r²SCAN gives intermetallic HfPt₃Al (space group C2/m, #12) a DOS at the Fermi level of 0.30 per eV per atom.

r²SCAN predicts that intermetallic Sr₂CuGa₃Sn₄ (space group P-4m2, #115) has a DOS at the Fermi level of 0.27 per eV per atom.

r²SCAN predicts that intermetallic Fe₂Pt₈Ga (space group C2/m, #12) has a DOS at the Fermi level of 0.65 per eV per atom.

r²SCAN predicts that intermetallic Hf₄Al₃ (space group P6/mmm, #191) has a DOS at the Fermi level of 0.33 per eV per atom.

r²SCAN gives intermetallic CoRh₂Ir₉ (space group P4/mmm, #123) a DOS at the Fermi level of 0.95 per eV per atom.

r²SCAN predicts that intermetallic Mn₂Pd₈Pt (space group C2/m, #12) has a DOS at the Fermi level of 0.94 per eV per atom.

r2SCAN+rVV10 gives NiPdTe₆ (nickel palladium telluride) (space group R-3, #148) a DOS at the Fermi level of 0.40 per eV per atom.

r2SCAN+rVV10 predicts that Ag₄Sb₃Te₈ (space group C2/m, #12) has a DOS at the Fermi level of 0.40 per eV per atom.

r²SCAN predicts that HfPt6Zn (space group P4/mmm) has a DOS at the Fermi level of 0.65 per eV per atom.

r²SCAN predicts that MgZr3Co4 (space group R-3m) has a DOS at the Fermi level of 0.38 per eV per atom.

r²SCAN predicts that ZrTi2Ru (space group Immm) has a DOS at the Fermi level of 1.00 per eV per atom.

r²SCAN predicts that intermetallic ScZr₄In₅ (space group P4/mmm, #123) has a DOS at the Fermi level of 0.58 per eV per atom.